At the r2SCAN+rVV10 level, In2Ba4Te2Se5 (P4/mbm) shows a calculated density of 5.63 g/cc, a decomposition energy ΔE_d (compound minus competing phases) of -12 meV/atom and a crystal binding energy relative to isolated atoms of 4.23 eV atom⁻¹.

According to r2SCAN+rVV10, SnInS2 (R-3m) has a calculated density of 5.37 g/cc, a decomposition energy ΔE_d (compound minus competing phases) of 154 meV/atom, a crystal binding energy relative to isolated atoms of 3.54 eV atom⁻¹ and a density of states at the Fermi level of 0.45 per eV per atom.

At the r2SCAN+D4 level, silicon monoselenide (SiSe) (Cmc21) shows a calculated density of 3.61 g/cc and a decomposition energy ΔE_d (compound minus competing phases) of 48 meV/atom.

According to PBEsol, ordered Mg0.5Zn0.5O (P4/nmm) (superlattice with a 2 + 2 repeat) has a calculated density of 5.292 g/cc, a mean nearest-neighbor separation of 2.106 Å, a cell parameter a of 3.002 Å, a lattice constant c of 8.476 Å, an average distance from Mg to its 6 nearest neighbors of 2.116 Å and an average distance from Zn to its 6 nearest neighbors of 2.127 Å.

According to r²SCAN, CuNiV2 (P21/m) has a calculated density of 7.72 g/cc, a decomposition energy ΔE_d (compound minus competing phases) of 23 meV/atom, a crystal binding energy relative to isolated atoms of 4.59 eV atom⁻¹ and a density of states at the Fermi level of 0.70 per eV per atom.

At the r²SCAN level, ZnRhTa2 (P4/mmm) shows a calculated density of 14.09 g/cc, a decomposition energy ΔE_d (compound minus competing phases) of 158 meV/atom, a crystal binding energy relative to isolated atoms of 5.94 eV atom⁻¹ and a density of states at the Fermi level of 0.77 per eV per atom.

At the r²SCAN level, ordered LiMg0.5Cd0.5P (P-4m2) shows a calculated density of 3.21 g/cc, a decomposition energy ΔE_d (compound minus competing phases) of 1 meV/atom and a crystal binding energy relative to isolated atoms of 2.85 eV atom⁻¹.

According to r2SCAN+rVV10, glassy Hf0.64Si0.22Al0.14O1.93 (remark: a learned potential made the glass) has a mass density (ρ) of 7.226 g/cc, an E of 133.759 GPa, a mean cationic coordination number ⟨CN⟩ of 5.568, a mean bond length of 1.991 Å and an energy of formation ΔE_f of -3.470 eV atom⁻¹.

At the r2SCAN+rVV10 level, glassy In0.5Hf0.28Ga0.22O1.64 (remark: a learned potential made the glass) shows a mass density (ρ) of 7.281 g/cc, an E of 110.959 GPa, a mean cationic coordination number ⟨CN⟩ of 5.539, a mean bond length of 2.087 Å and an energy of formation ΔE_f of -2.412 eV atom⁻¹.

At the r²SCAN level, Zn4HgCdO6 (P3m1) shows a calculated density of 6.915 g/cc, a mean nearest-neighbor separation of 2.013 Å, a cell parameter a of 3.321 Å, a lattice constant c of 16.86 Å and a mean bond length between the O site and its 4 nearest neighbours of 2.067 Å.

At the r2SCAN+rVV10 level, HfSnO3 (R-3) shows a calculated density of 6.74 g/cc and a crystal binding energy relative to isolated atoms of 6.50 eV atom⁻¹.

At the r2SCAN+rVV10 level, Sn3MoO6 (Pc) shows a calculated density of 5.84 g/cc and a crystal binding energy relative to isolated atoms of 4.62 eV atom⁻¹.

At the r²SCAN level, Cu2Fe4Ti5Ta (I4/mmm) shows a calculated density of 7.929 g/cc, a mean nearest-neighbor separation of 2.580 Å, a cell parameter a of 4.181 Å, a lattice constant c of 18.47 Å and a mean bond length between the Ta site and its 14 nearest neighbours of 2.746 Å.

According to r²SCAN, Pt3Ni (I4/mmm) has a calculated density of 18.7 g/cc.

According to rev-vdW-DF2, Sb3Te (Cmcm) has a calculated density of 6.53 g/cc and a density of states at the Fermi level of 0.51 per eV per atom.

At the r²SCAN level, Mg19P2N10Te (P63/mmc) shows a calculated density of 2.88 g/cc, a decomposition energy ΔE_d (compound minus competing phases) of 72 meV/atom and a crystal binding energy relative to isolated atoms of 3.64 eV atom⁻¹.

At the r²SCAN level, GaZr (Cmcm) shows a calculated density of 6.95 g/cc, a decomposition energy ΔE_d (compound minus competing phases) of -53 meV/atom, a crystal binding energy relative to isolated atoms of 4.99 eV atom⁻¹ and a density of states at the Fermi level of 0.54 per eV per atom.

According to r2SCAN+rVV10, BiSb3Te6 (R-3m) has a calculated density of 6.66 g/cc, a decomposition energy ΔE_d (compound minus competing phases) of 0 meV/atom and a crystal binding energy relative to isolated atoms of 2.76 eV atom⁻¹.

At the r²SCAN level, Ga2Mg3Y (P6/mmm) shows a calculated density of 3.84 g/cc, a decomposition energy ΔE_d (compound minus competing phases) of 163 meV/atom, a crystal binding energy relative to isolated atoms of 2.71 eV atom⁻¹ and a density of states at the Fermi level of 0.55 per eV per atom.

According to r2SCAN+rVV10, glassy SiYCaOxNy (Si:Y:Ca = 55:36:9, O:N = 47:53) (remark: a learned potential made the glass) has a mass density (ρ) of 3.84 g/cc.

According to r2SCAN+rVV10, glassy B0.69Ca0.31O1.345 (remark: a learned potential made the glass) has a mass density (ρ) of 2.57 g/cc.

According to r2SCAN+rVV10, Sn2GeO4 (P21) has a calculated density of 6.63 g/cc, a decomposition energy ΔE_d (compound minus competing phases) of 87 meV/atom, a crystal binding energy relative to isolated atoms of 4.79 eV atom⁻¹ and a density of states at the Fermi level of 0.04 per eV per atom.

According to r²SCAN, triiron silicide (Fe3Si) (Pm-3n) has a calculated density of 6.99 g/cc, a decomposition energy ΔE_d (compound minus competing phases) of -28 meV/atom, a crystal binding energy relative to isolated atoms of 4.88 eV atom⁻¹ and a density of states at the Fermi level of 0.39 per eV per atom. When Fe3Si (gupeiite, Fm-3m) is measured, the density is 7.15 g/cm³.

At the r²SCAN level, MgCu3Rb4F12 (Im-3) shows a calculated density of 4.72 g/cc, a decomposition energy ΔE_d (compound minus competing phases) of 15 meV/atom and a crystal binding energy relative to isolated atoms of 4.00 eV atom⁻¹.

At the r2SCAN+D4 level, GeSbSe (Pnna) shows a calculated density of 5.04 g/cc and a decomposition energy ΔE_d (compound minus competing phases) of 7 meV/atom.

According to r2SCAN+U, VFeCa30O32 (P4/mmm) has a calculated density of 3.49 g/cc and a decomposition energy ΔE_d (compound minus competing phases) of 27 meV/atom.

At the r2SCAN+U level, Fe38O39 (P-1) shows a calculated density of 5.77 g/cc and a decomposition energy ΔE_d (compound minus competing phases) of 26 meV/atom.

At the r²SCAN level, Ga3AuHg8Cu4S16 (I-4) shows a calculated density of 6.50 g/cc, a decomposition energy ΔE_d (compound minus competing phases) of 51 meV/atom, a crystal binding energy relative to isolated atoms of 2.82 eV atom⁻¹ and a density of states at the Fermi level of 0.25 per eV per atom.

According to r²SCAN, melt-quenched amorphous Zr–B (70 at.% Zr and 30 at.% B) (remark: a learned potential made the glass) has a mass density (ρ) of 6.179 g/cc, an average number of nearest neighbors per atom of 11.437, a mean bond length of 2.926 Å and an energy of formation ΔE_f of -0.209 eV atom⁻¹.

According to r²SCAN, aluminium tantalate (AlTaO4) (C2/m) has a calculated density of 6.41 g/cc, a decomposition energy ΔE_d (compound minus competing phases) of 10 meV/atom and a crystal binding energy relative to isolated atoms of 7.00 eV atom⁻¹. In the lab, AlTaO4 (alumotantite, Pbcn) shows a density of 7.47 g/cm³.

According to r²SCAN, Hf2Zr5B4N4 (R3m) has a calculated density of 8.33 g/cc, a crystal binding energy relative to isolated atoms of 7.07 eV atom⁻¹ and a density of states at the Fermi level of 0.233 per eV per atom.

According to r2SCAN+U, HfFeF6 (P-1) has a calculated density of 4.75 g/cc.